Simulation summary

r2SCAN+rVV10 run on Ba4TeSe3 [Pmmm] finished: Cv(50 K) = 114.4 J/(mol K), Cv(100 K) = 170.4 J/(mol K), Cv(200 K) = 192.0 J/(mol K), Cv(298 K) = 196.0 J/(mol K), Cv(600 K) = 198.4 J/(mol K), Cv(1000 K) = 199.2 J/(mol K)
r2SCAN+U+rVV10 run on Cs2CuMnCl6 (cesium copper manganese chloride) [P4/nmm] finished: Cv(50 K) = 106 J/(mol K), Cv(100 K) = 183 J/(mol K), Cv(200 K) = 228 J/(mol K), Cv(298 K) = 239 J/(mol K), Cv(600 K) = 247 J/(mol K), Cv(1000 K) = 248 J/(mol K)
r2SCAN+U run on Cr2(PO4)(P2O7) [C2/c] finished: Cv(50 K) = 26 J/(mol K), Cv(100 K) = 85 J/(mol K), Cv(200 K) = 187 J/(mol K), Cv(298 K) = 251 J/(mol K), Cv(600 K) = 342 J/(mol K), Cv(1000 K) = 376 J/(mol K)
r2SCAN+U run on CoZrSbO6 [P42nm] finished: Cv(50 K) = 18.9 J/(mol K), Cv(100 K) = 63.0 J/(mol K), Cv(200 K) = 131.4 J/(mol K), Cv(298 K) = 169.2 J/(mol K), Cv(600 K) = 207.0 J/(mol K), Cv(1000 K) = 217.8 J/(mol K)
r2SCAN meta-GGA run on NbCoP (niobium cobalt phosphide) [Pnma] finished: Cv(50 K) = 8.1 J/(mol K), Cv(100 K) = 31.2 J/(mol K), Cv(200 K) = 56.4 J/(mol K), Cv(298 K) = 65.4 J/(mol K), Cv(600 K) = 72.3 J/(mol K), Cv(1000 K) = 73.8 J/(mol K)
r2SCAN+U run on Sr2FeNbO6 [P21/c] finished: Cv(50 K) = 36 J/(mol K), Cv(100 K) = 95 J/(mol K), Cv(200 K) = 168 J/(mol K), Cv(298 K) = 202 J/(mol K), Cv(600 K) = 235 J/(mol K), Cv(1000 K) = 244 J/(mol K)
r2SCAN meta-GGA run on SmMoO4Cl [C2/m] finished: Cv(50 K) = 35.7 J/(mol K), Cv(100 K) = 78.4 J/(mol K), Cv(200 K) = 119.0 J/(mol K), Cv(298 K) = 137.9 J/(mol K), Cv(600 K) = 161.0 J/(mol K), Cv(1000 K) = 169.4 J/(mol K)
r2SCAN meta-GGA run on Sc3MgN (scandium magnesium nitride) [Pm-3m] finished: Cv(50 K) = 14.0 J/(mol K), Cv(100 K) = 53.0 J/(mol K), Cv(200 K) = 95.0 J/(mol K), Cv(298 K) = 109.5 J/(mol K), Cv(600 K) = 120.5 J/(mol K), Cv(1000 K) = 123.0 J/(mol K)
r2SCAN+rVV10 run on SrCa5Te6 (strontium calcium telluride) [C2/m] finished: Cv(50 K) = 131 J/(mol K), Cv(100 K) = 230 J/(mol K), Cv(200 K) = 278 J/(mol K), Cv(298 K) = 289 J/(mol K), Cv(600 K) = 296 J/(mol K), Cv(1000 K) = 299 J/(mol K)
r2SCAN+rVV10 run on CuIn5Se8 (copper indium selenide) [F-43m] finished: Cv(50 K) = 140 J/(mol K), Cv(100 K) = 258 J/(mol K), Cv(200 K) = 321 J/(mol K), Cv(298 K) = 336 J/(mol K), Cv(600 K) = 346 J/(mol K), Cv(1000 K) = 349 J/(mol K)
r2SCAN+U+rVV10 run on CrOCl (chromium(III) oxychloride) [Pmmn] finished: Cv(50 K) = 8.4 J/(mol K), Cv(100 K) = 23.4 J/(mol K), Cv(200 K) = 47.1 J/(mol K), Cv(298 K) = 59.1 J/(mol K), Cv(600 K) = 70.2 J/(mol K), Cv(1000 K) = 73.2 J/(mol K)
r2SCAN+U run on MgZnNiTi3O9 [P3] finished: Cv(50 K) = 22 J/(mol K), Cv(100 K) = 92 J/(mol K), Cv(200 K) = 213 J/(mol K), Cv(298 K) = 279 J/(mol K), Cv(600 K) = 345 J/(mol K), Cv(1000 K) = 363 J/(mol K)
r2SCAN+U run on MnAlCrO4 (manganese aluminum chromium oxide) [Imma] finished: Cv(50 K) = 8.4 J/(mol K), Cv(100 K) = 34.3 J/(mol K), Cv(200 K) = 89.6 J/(mol K), Cv(298 K) = 123.9 J/(mol K), Cv(600 K) = 158.9 J/(mol K), Cv(1000 K) = 168.7 J/(mol K)
r2SCAN meta-GGA run on Bi3(TeO6)(BO3) [P63] finished: Cv(50 K) = 63 J/(mol K), Cv(100 K) = 129 J/(mol K), Cv(200 K) = 213 J/(mol K), Cv(298 K) = 260 J/(mol K), Cv(600 K) = 318 J/(mol K), Cv(1000 K) = 336 J/(mol K)
r2SCAN meta-GGA run on α-copper(II) orthovanadate (Cu3V2O8) [P-1] finished: Cv(50 K) = 43 J/(mol K), Cv(100 K) = 108 J/(mol K), Cv(200 K) = 194 J/(mol K), Cv(298 K) = 240 J/(mol K), Cv(600 K) = 296 J/(mol K), Cv(1000 K) = 313 J/(mol K)
r2SCAN meta-GGA run on hexagonal tungsten carbide (WC) [P-6m2] finished: Cv(50 K) = 3.2 J/(mol K), Cv(100 K) = 13.0 J/(mol K), Cv(200 K) = 26.2 J/(mol K), Cv(298 K) = 34.8 J/(mol K), Cv(600 K) = 45.0 J/(mol K), Cv(1000 K) = 48.0 J/(mol K); vs experiment: heat capacity = 8.45 cal/(mol K) (298 K)
r2SCAN meta-GGA run on Ba2SnOF6 [Cc] finished: Cv(50 K) = 60 J/(mol K), Cv(100 K) = 128 J/(mol K), Cv(200 K) = 192 J/(mol K), Cv(298 K) = 217 J/(mol K), Cv(600 K) = 240 J/(mol K), Cv(1000 K) = 246 J/(mol K)
r2SCAN meta-GGA run on YGe3 [Cmcm] finished: Cv(50 K) = 34.4 J/(mol K), Cv(100 K) = 70.4 J/(mol K), Cv(200 K) = 90.4 J/(mol K), Cv(298 K) = 95.6 J/(mol K), Cv(600 K) = 98.8 J/(mol K), Cv(1000 K) = 99.2 J/(mol K)
r2SCAN+rVV10 run on Ag3Bi3MnSe8 (silver bismuth manganese selenide) [R-3m] finished: Cv(50 K) = 201 J/(mol K), Cv(100 K) = 308 J/(mol K), Cv(200 K) = 354 J/(mol K), Cv(298 K) = 364 J/(mol K), Cv(600 K) = 372 J/(mol K), Cv(1000 K) = 374 J/(mol K)
r2SCAN meta-GGA run on ScInF6 (scandium indium fluoride) [R-3] finished: Cv(50 K) = 38.4 J/(mol K), Cv(100 K) = 88.8 J/(mol K), Cv(200 K) = 144.0 J/(mol K), Cv(298 K) = 168.0 J/(mol K), Cv(600 K) = 190.4 J/(mol K), Cv(1000 K) = 196.0 J/(mol K)
r2SCAN meta-GGA run on SrGe2B2O8 [Pnma] finished: Cv(50 K) = 30 J/(mol K), Cv(100 K) = 81 J/(mol K), Cv(200 K) = 152 J/(mol K), Cv(298 K) = 203 J/(mol K), Cv(600 K) = 278 J/(mol K), Cv(1000 K) = 306 J/(mol K)
r2SCAN+rVV10 run on RbNdSe2 (rubidium neodymium selenide) [R-3m] finished: Cv(50 K) = 48.4 J/(mol K), Cv(100 K) = 80.4 J/(mol K), Cv(200 K) = 94.4 J/(mol K), Cv(298 K) = 97.2 J/(mol K), Cv(600 K) = 99.2 J/(mol K), Cv(1000 K) = 99.6 J/(mol K)
r2SCAN meta-GGA run on Si7C [P-43m] finished: Cv(50 K) = 13.6 J/(mol K), Cv(100 K) = 49.6 J/(mol K), Cv(200 K) = 114.4 J/(mol K), Cv(298 K) = 150.4 J/(mol K), Cv(600 K) = 184.8 J/(mol K), Cv(1000 K) = 194.4 J/(mol K)
r2SCAN meta-GGA run on KSrBe2(BO3)2F [P63/m] finished: Cv(50 K) = 35 J/(mol K), Cv(100 K) = 88 J/(mol K), Cv(200 K) = 157 J/(mol K), Cv(298 K) = 204 J/(mol K), Cv(600 K) = 274 J/(mol K), Cv(1000 K) = 303 J/(mol K)
r2SCAN meta-GGA run on CaC2O4 (calcium oxalate) [Pmna] finished: Cv(50 K) = 21.7 J/(mol K), Cv(100 K) = 51.1 J/(mol K), Cv(200 K) = 86.1 J/(mol K), Cv(298 K) = 106.4 J/(mol K), Cv(600 K) = 140.7 J/(mol K), Cv(1000 K) = 158.9 J/(mol K)
r2SCAN+rVV10 run on Al2SiTe [I-42d] finished: Cv(50 K) = 23.6 J/(mol K), Cv(100 K) = 48.8 J/(mol K), Cv(200 K) = 76.8 J/(mol K), Cv(298 K) = 87.6 J/(mol K), Cv(600 K) = 96.4 J/(mol K), Cv(1000 K) = 98.4 J/(mol K)
r2SCAN meta-GGA run on Zr4Fe4Si7 (zirconium iron silicide) [I4/mmm] finished: Cv(50 K) = 38 J/(mol K), Cv(100 K) = 153 J/(mol K), Cv(200 K) = 282 J/(mol K), Cv(298 K) = 327 J/(mol K), Cv(600 K) = 362 J/(mol K), Cv(1000 K) = 369 J/(mol K)
r2SCAN meta-GGA run on K3O(NO2) [I4cm] finished: Cv(50 K) = 59.5 J/(mol K), Cv(100 K) = 106.4 J/(mol K), Cv(200 K) = 135.8 J/(mol K), Cv(298 K) = 147.0 J/(mol K), Cv(600 K) = 162.4 J/(mol K), Cv(1000 K) = 169.4 J/(mol K)
r2SCAN meta-GGA run on L10 NiCu finished: Cv(50 K) = 8.8 J/(mol K), Cv(100 K) = 27.6 J/(mol K), Cv(200 K) = 42.2 J/(mol K), Cv(298 K) = 46.2 J/(mol K), Cv(600 K) = 49.0 J/(mol K), Cv(1000 K) = 49.6 J/(mol K); vs experiment: Cu0.5Ni0.5 (alloy, Fm-3m): heat capacity = 24 J/(mol K) (nominal 50/50 alloy)
r2SCAN+rVV10 run on Pr2BC [C2/m] finished: Cv(50 K) = 25.6 J/(mol K), Cv(100 K) = 45.6 J/(mol K), Cv(200 K) = 68.0 J/(mol K), Cv(298 K) = 79.6 J/(mol K), Cv(600 K) = 92.4 J/(mol K), Cv(1000 K) = 96.8 J/(mol K)
r2SCAN+rVV10 run on NbBr4 (niobium tetrabromide) [C2/m] finished: Cv(50 K) = 52.5 J/(mol K), Cv(100 K) = 90.0 J/(mol K), Cv(200 K) = 113.0 J/(mol K), Cv(298 K) = 119.0 J/(mol K), Cv(600 K) = 123.5 J/(mol K), Cv(1000 K) = 124.0 J/(mol K)
r2SCAN meta-GGA run on Zn3WN4 (zinc tungsten nitride) [I-42m] finished: Cv(50 K) = 28.8 J/(mol K), Cv(100 K) = 70.4 J/(mol K), Cv(200 K) = 120.8 J/(mol K), Cv(298 K) = 149.6 J/(mol K), Cv(600 K) = 183.2 J/(mol K), Cv(1000 K) = 192.8 J/(mol K)